{"formula": "Pd2Nb", "sg": "Immm", "xc": "r2SCAN meta-GGA", "remark": "metallic, and in good metals electrons carry most of the heat", "carrier thermal conductivity at 300 K according to the Wiedemann–Franz law [W m⁻¹ K⁻¹]": 59, "K/G": 2.65, "compressional wave velocity [km s⁻¹]": 5.41, "v_t [km s⁻¹]": 2.71, "mean sound velocity v_m [km s⁻¹]": 3.04, "Debye temp. [K]": 362, "minimum phonon thermal conductivity [W m⁻¹ K⁻¹]": 0.97}
{"formula": "Al3Fe4Mn", "sg": "P4/mmm", "case": "ε_[001] = +1%, uniaxial", "xc": "HISS", "remark": "doubtful: it relaxed to a cell whose proportions differ from the given one's by over 8%", "atomic volume [Å^3/atom]": 14}
{"formula": "LaBa2SbO6", "sg": "R-3", "xc": "r2SCAN meta-GGA", "minimum optical phonon frequency ω_min at the Γ point (imaginary modes negative) [cm^-1]": 34.79, "mean high-frequency relative permittivity": 4.013, "mean long-wavelength refractive index": 2.003, "optical anisotropy Δn (n_e − n_o)": -0.021}
{"formula": "Au6CuPd", "sg": "P4/mmm", "xc": "r2SCAN meta-GGA", "remark": "metallic, and in good metals electrons carry most of the heat", "K/G": 6.02, "compressional wave velocity [km s⁻¹]": 3.37, "v_t [km s⁻¹]": 1.24, "mean sound velocity v_m [km s⁻¹]": 1.41, "Debye temp. [K]": 165, "minimum phonon thermal conductivity [W m⁻¹ K⁻¹]": 0.50}
{"formula": "half-Heusler PbPtHf", "xc": "HSE06 hybrid DFT", "average electron effective mass [mₑ]": 0.61}
{"formula": "GaCuCoSc", "sg": "F-43m", "xc": "r²SCAN + spin-orbit coupling", "magnetocrystalline anisotropy constant [MJ/m³]": -0.15, "magnetocrystalline anisotropy energy [meV per magnetic atom]": -0.052}
{"formula": "Cd5Mg3S5Te3", "sg": "P3m1", "case": "keeping the Mg3Zn5S5Te3 lattice", "xc": "r2SCAN meta-GGA", "average nearest-neighbor distance ⟨d_NN⟩ [angstrom]": 2.480, "mean distance between the cadmium site and the 4 closest atoms [angstrom]": 2.543}
{"formula": "Hf4CuIn", "sg": "P4/mmm", "xc": "r2SCAN meta-GGA", "B_0 [GPa]": 113}
{"formula": "amorphous O71.43Ta28.57", "case": "Cu interstitial (Cu_i)", "xc": "HSE06 hybrid DFT", "remark": "this method missed its lab check; a learned potential made the glass", "standard deviation of the vertical +3 → +2 trap level above the valence band edge, taken over sites [eV]": 0.23, "standard deviation of the vertical +2 → +1 trap level above the valence band edge, taken over sites [eV]": 0.25, "standard deviation of the vertical +1 → +2 trap level above the valence band edge, taken over sites [eV]": 0.48}
{"formula": "AuIn2", "sg": "Fm-3m", "case": "neutral In vacancy, In-rich", "xc": "r2SCAN meta-GGA", "E_f (unrelaxed) [eV]": 1.21}
{"formula": "Fm-3m Al(100) on Cmce Ba5Sb4(100)", "xc": "r²SCAN+rVV10", "remark": "this method failed a lab check: work of separation", "separation work [J/m^2]": 1.17}
{"formula": "Pd2RhNb", "sg": "I4/mmm", "xc": "r2SCAN meta-GGA", "average Bader charge of Nb [e]": 1.48, "average Bader charge of Rh [e]": -0.53, "average Bader charge of Pd [e]": -0.48}
{"formula": "amorphous As17Te83", "xc": "r²SCAN+rVV10", "remark": "a learned potential made the glass", "mass density [g/cc]": 5.57}
{"formula": "MgTi2O10P2", "sg": "P21/c", "case": "Ti antisite on the Mg site (TiMg)", "xc": "r²SCAN with HSE06 band edges", "remark": "further charges may be stable", "zero-phonon line (ZPL) for hole capture at q = +1 [eV]": 3.07, "reorganization energy for hole capture by the q = +1 defect [eV]": 0.86, "⟨ħω⟩ (h⁺ capture, initial q = +1) [meV]": 98, "lower bound on the electron–phonon coupling strength (Huang–Rhys S) for hole capture at defect charge +1": 8.8, "classical activation barrier to radiationless hole capture at a centre of charge +1 [eV]": 1.43, "peak photon energy emitted if hole capture by the +1 charge state is radiative [eV]": 2.22}
{"formula": "Sn2Au9Ba3", "sg": "Immm", "xc": "r2SCAN meta-GGA", "mean Ba Bader volume [Å³]": 24.8, "mean Au Bader volume [Å³]": 25.1, "mean Sn Bader volume [Å³]": 22.2}
{"formula": "amorphous Hf70La23Si7 oxynitride with 43% N", "xc": "r²SCAN+rVV10", "remark": "a learned potential made the glass", "mass density [g/cc]": 8.537, "Young's modulus E [GPa]": 135, "average cation coordination number": 5.87, "average nearest-neighbor bond length [angstrom]": 2.222, "formation energy E_f [eV/atom]": -2.79}
{"formula": "PtIr2Nb3", "sg": "P4/mmm", "xc": "r2SCAN meta-GGA", "color coordinate L*": 81, "a*": -1, "CIE 1976 b* coordinate": 0.00, "CIELAB chroma C*": 1}
{"formula": "Sn2CuSr", "sg": "Cmcm", "xc": "r2SCAN meta-GGA", "B_0 [GPa]": 55}
{"formula": "GeCl2·2H2O", "sg": "P21/c", "xc": "r²SCAN+rVV10", "mean Ge Bader volume [Å³]": 21.2, "mean O Bader volume [Å³]": 16.1, "mean H Bader volume [Å³]": 1.7, "mean Cl Bader volume [Å³]": 30.8}
{"formula": "Ti7Ge", "sg": "Pm-3", "xc": "DFT-LDA", "remark": "doubtful: it includes the strain energy of another functional's geometry", "E_f [eV/atom]": -0.2}
{"formula": "double perovskite PtZnLa2O6", "case": "neutral O-site vacancy (VO), in the oxygen-rich limit, 4e position at fractional coordinates 0.26, 0.7, 0.05", "xc": "r2SCAN meta-GGA", "ΔE_f [eV]": 3.0}
{"formula": "C13H13NO2S", "sg": "P21", "xc": "r²SCAN+rVV10", "conduction-band density-of-states effective mass [mₑ]": 4.8, "electron effective density of states (Nc) at 300 K [cm^-3]": 2.6e+20, "energy separation to the next conduction band [eV]": 0.00, "hole effective mass [mₑ]": 9.6, "hole density-of-states effective mass [mₑ]": 6.3, "effective density of states in the valence band at 300 K [cm^-3]": 4e+20}
{"formula": "MgSeO4", "sg": "Pmn21", "xc": "CAM-B3LYP", "calculated band-gap energy [eV]": 8.7}
{"formula": "Ag2CdSiTeSe3", "sg": "Cm", "xc": "r²SCAN + spin-orbit coupling", "remark": "The undoped crystal's own electrons and holes change the coefficient by 10 μV/K or more up to 10¹⁸ per cm³ at 600 K and up to 10¹⁹ at 900 K, and the second set's often at heavier doping and lower temperature too. Those values, of which some even have their sign reversed, hang on the gap, and on giving electrons and holes the same relaxation time. r2SCAN usually makes a gap too narrow. HSE06 gives these bands a gap of 1.20 eV", "σ/τ (undoped, 600 K) [×10¹⁸ per Ω m s]": 0.0076, "σ/τ (undoped, 900 K) [×10¹⁸ per Ω m s]": 0.12}